Computed values

Formula  Symmetry  Functional  Cell volume [Å³]  Number of atoms in the cell
iron nitride FeN  I4/mmm, No. 139  HSE06  38.12  4